First-principles data

When MgV3O9 (space group No. 15) is calculated with r²SCAN, the mean Bader basin volume (Mg) is 4.7 Å³, the mean Bader basin volume (V) is 7.8 Å³ and the mean Bader basin volume (O) is 18.4 Å³.
When Dy2OsB6 (space group Pbam) is calculated with r²SCAN, the mean Bader basin volume (Dy) is 13.3 Å³, the mean Bader basin volume (Os) is 16.0 Å³ and the mean Bader basin volume (B) is 8.9 Å³.
We ran r²SCAN on CaIrGa6 (space group No. 123) and found that its mean Bader basin volume (Ca) is 14.7 Å³, its mean Bader basin volume (Ir) is 23.2 Å³ and its mean Bader basin volume (Ga) is 18.5 Å³.
We ran r²SCAN+rVV10 on RbPbCuS2 (space group No. 13) and found that its mean Bader basin volume (Rb) is 29.0 Å³, its mean Bader basin volume (Pb) is 27.1 Å³, its mean Bader basin volume (Cu) is 17.1 Å³ and its mean Bader basin volume (S) is 34.6 Å³.